According to r2SCAN+rVV10 with HSE06 band edges, P_In in ordered InAs₀.₅P₀.₅ in P-4m2, #115 has a transition level above valence band (+2/+1) of 0.63 eV, a transition level below conduction band (+2/+1) of 0.25 eV, a transition level above valence band (+1/0) of 0.81 eV and a transition level below conduction band (+1/0) of 0.07 eV.

At the r2SCAN+rVV10 with HSE06 band edges level, Mg_Al in Sr₂GaAlSe₅ in Cmc2₁, #36 (remark: further charges may be stable) shows a transition level above valence band (0/-1) of 0.39 eV and a transition level below conduction band (0/-1) of 1.88 eV.

According to PBE0, the Mg_Al–Si_Al pair in theta-Al₂O₃ in C2/m, #12 has a transition level above valence band (+1/0) of 0.55 eV and a transition level above valence band (0/-2) of 6.91 eV.

According to DD-RSH-CAM, interstitial Hf in MgHf2O5 in Cmcm (remark: further charges may be stable) has a transition level above valence band (+4/+2) of 5.80 eV, a transition level below conduction band (+4/+2) of 2.26 eV, a transition level above valence band (+2/+1) of 6.19 eV and a transition level below conduction band (+2/+1) of 1.87 eV.

According to HSE06, Ag_Hf in melt-quenched amorphous Hf₀.₁₆₆₇Si₀.₁₆₆₇O₀.₆₆₆₇ (average over sites) (remark: this method failed its lab check; a learned potential made the glass) has a transition level above valence band (0/-2) of 1.77 eV, a transition level below conduction band (0/-2) of 4.17 eV, a transition level above valence band (-1/-3) of 2.14 eV and a transition level below conduction band (-1/-3) of 3.80 eV.

At the r2SCAN with HSE06 band edges level, In on S's site in LaInS3 in Pnma (site 4c at 0.35 0.25 0.51) (remark: further charges may be stable) shows a transition level above valence band (+3/+2) of 1.09 eV, a transition level below conduction band (+3/+2) of 0.70 eV, a transition level above valence band (+2/0) of 1.45 eV, a transition level below conduction band (+2/0) of 0.34 eV, a transition level above valence band (0/-1) of 1.54 eV and a transition level below conduction band (0/-1) of 0.25 eV.

According to r2SCAN, the Al_C–N_C pair in diamond (C) has a transition level above valence band (+1/0) of -0.17 eV, a transition level above valence band (0/-1) of 3.99 eV and a transition level above valence band (-1/-2) of 4.61 eV.

According to PBE0, interstitial F next to interstitial H in CaF2 in Fm-3m has a transition level above valence band (+1/0) of 1.08 eV and a transition level above valence band (0/-2) of 7.35 eV.

According to HSE06, the C_O–W_Hf pair in m-HfO₂ (remark: the host may rearrange around C_O–W_Hf(+4); C_O–W_Hf can rearrange into a lower defect) has a transition level above valence band (+4/+2) of 2.22 eV and a transition level below conduction band (+4/+2) of 3.47 eV.

According to DD-RSH-CAM, Feᵢ in C-type Dy₂O₃ (remark: 4f levels left out) has a transition level above valence band (+3/+2) of 2.94 eV, a transition level below conduction band (+3/+2) of 3.97 eV, a transition level above valence band (+2/+1) of 5.16 eV, a transition level below conduction band (+2/+1) of 1.76 eV, a transition level above valence band (+1/0) of 6.22 eV and a transition level below conduction band (+1/0) of 0.69 eV.

According to r2SCAN with HSE06 band edges, Fe_Y in Y₂S₃ in Pnma, #62 (crystallographic site 4c, frac. coords. [0.01, 0.25, 0.19]) has a transition level above valence band (+2/0) of 0.24 eV, a transition level below conduction band (+2/0) of 1.22 eV, a transition level above valence band (0/-1) of 0.95 eV and a transition level below conduction band (0/-1) of 0.50 eV.

According to r2SCAN+rVV10 with HSE06 band edges, V_Se in Cu₂Al₂Te₃Se in C2, #5 has a transition level above valence band (0/-1) of 1.29 eV, a transition level below conduction band (0/-1) of 0.75 eV, a transition level above valence band (-1/-2) of 1.67 eV and a transition level below conduction band (-1/-2) of 0.38 eV.

According to DD-RSH-CAM, Si_N in wurtzite-derived Mg₂PN₃ (8b position, fractional coordinates 0.14, 0.2, 0.55) (remark: further charges may be stable) has a transition level above valence band (0/-1) of 3.11 eV and a transition level below conduction band (0/-1) of 2.91 eV.

At the HSE06 level, V_Se in spinel CdSc₂Se₄ (remark: further charges may be stable) shows a transition level above valence band (+2/0) of 1.20 eV and a transition level below conduction band (+2/0) of 0.15 eV.

At the r2SCAN+rVV10 with HSE06 band edges level, Sr on Ag's site in AgCd2InS4 in I-42m shows a transition level above valence band (+1/0) of 1.74 eV and a transition level below conduction band (+1/0) of 0.02 eV.

According to r2SCAN with HSE06 band edges, N_O in Na₅Pr₄Si₄O₁₆F in I-4, #82 (Wyckoff site 8g, x = 0.05, y = 0.18, z = 0.22) (remark: 4f levels left out) has a transition level above valence band (+1/0) of 1.47 eV, a transition level below conduction band (+1/0) of 4.77 eV, a transition level above valence band (0/-1) of 2.59 eV and a transition level below conduction band (0/-1) of 3.65 eV.

According to HSE06, the P_Si–Oᵢ pair in beta-Si₃N₄ in P6₃/m, #176 has a transition level above valence band (+1/0) of 1.36 eV, a transition level below conduction band (+1/0) of 4.42 eV, a transition level above valence band (0/-1) of 1.65 eV and a transition level below conduction band (0/-1) of 4.13 eV.

According to DD-RSH-CAM, Hᵢ in SrTiO₃ in P4mm, #99 (remark: By its imaginary polar vibration the perfect crystal would distort at 0 K, and these numbers are for the undistorted form) has a transition level above valence band (+1/0) of 4.32 eV and a transition level below conduction band (+1/0) of 0.00 eV.

According to DD-RSH-CAM, Beᵢ in CdBe₂Se₃ in Fdd2, #43 has a transition level above valence band (-1/-2) of 3.05 eV and a transition level below conduction band (-1/-2) of 0.80 eV.

According to HSE06, C on O's site in La6WO12 in R-3 (site 18f at 0.04 0.86 0.89) has a transition level above valence band (+4/+3) of 1.18 eV, a transition level below conduction band (+4/+3) of 3.39 eV, a transition level above valence band (+3/+2) of 1.41 eV, a transition level below conduction band (+3/+2) of 3.16 eV, a transition level above valence band (+2/+1) of 2.64 eV and a transition level below conduction band (+2/+1) of 1.93 eV.

According to HSE06, V_O in cubic antiperovskite K₃OI (remark: further charges may be stable) has a transition level above valence band (+2/+1) of 0.56 eV, a transition level below conduction band (+2/+1) of 1.81 eV, a transition level above valence band (+1/0) of 1.98 eV and a transition level below conduction band (+1/0) of 0.39 eV.

According to r2SCAN with HSE06 band edges, V_As in BeZnSi₂As₄ in I-4, #82 has a transition level above valence band (+1/0) of 0.57 eV, a transition level below conduction band (+1/0) of 1.19 eV, a transition level above valence band (0/-1) of 0.72 eV and a transition level below conduction band (0/-1) of 1.04 eV.

According to HSE06, Mg_In in ordered In₀.₇₅Ga₀.₂₅N in Cm, #8 (Wyck. 2a, frac. coords. 0 0 0) has a transition level above valence band (0/-1) of 0.06 eV and a transition level below conduction band (0/-1) of 0.96 eV.

According to HSE06, V_Si in Si₂N₂O in Cmc2₁, #36 (remark: a lower state of v_Si(+1) may be missing; v_Si can rearrange into a lower defect) has a transition level above valence band (+1/0) of 1.24 eV and a transition level below conduction band (+1/0) of 5.36 eV.

At the HSE06 level, the S_O–Kᵢ pair in α-quartz SiO₂ (remark: S_O–K_i(+2) is lower with its parts further apart; S_O–K_i(+1) is lower with its parts further apart) shows a transition level above valence band (+2/+1) of 0.54 eV and a transition level below conduction band (+2/+1) of 7.24 eV.

According to r2SCAN with HSE06 band edges, Oᵢ in NaErO₂ in C2/c, #15 (remark: 4f levels left out) has a transition level above valence band (+1/0) of 0.73 eV, a transition level below conduction band (+1/0) of 5.14 eV, a transition level above valence band (0/-1) of 3.38 eV, a transition level below conduction band (0/-1) of 2.49 eV, a transition level above valence band (-1/-2) of 3.60 eV and a transition level below conduction band (-1/-2) of 2.27 eV.

According to DD-RSH-CAM, V_O in gittinsite (CaZrSi₂O₇) (2b position, fractional coordinates 0, 0.23, 0.5) (remark: further charges may be stable) has a transition level above valence band (+2/0) of 5.65 eV and a transition level below conduction band (+2/0) of 3.03 eV.

At the r2SCAN with HSE06 band edges level, Li on Be's site in ZnBe3Te4 in P-43m shows a transition level above valence band (0/-1) of 0.12 eV and a transition level below conduction band (0/-1) of 2.59 eV.

According to HSE06, N_O in ordered Hf₀.₅Zr₀.₅O₂ in P2₁, #4 (Wyck. 2a, frac. coords. 0.43 0.14 0.37) (remark: further charges may be stable) has a transition level above valence band (+3/+1) of 1.68 eV, a transition level below conduction band (+3/+1) of 4.06 eV, a transition level above valence band (+1/0) of 1.98 eV, a transition level below conduction band (+1/0) of 3.76 eV, a transition level above valence band (0/-1) of 2.18 eV and a transition level below conduction band (0/-1) of 3.56 eV.

According to HSE06, Sn_Bi in Bi₂GeO₅ in Cmc2₁, #36 has a transition level above valence band (+1/-1) of 2.32 eV and a transition level below conduction band (+1/-1) of 1.47 eV.

According to r2SCAN+rVV10 with HSE06 band edges, C on P's site in Ca6Bi2AsP in P21/c (remark: further charges may be stable) has a transition level above valence band (0/-1) of 0.62 eV and a transition level below conduction band (0/-1) of 0.75 eV.

At the HSE06 level, Hᵢ in Mg₂ZnSeS₂ in Cmc2₁, #36 shows a transition level above valence band (+1/-1) of 2.27 eV and a transition level below conduction band (+1/-1) of 1.54 eV.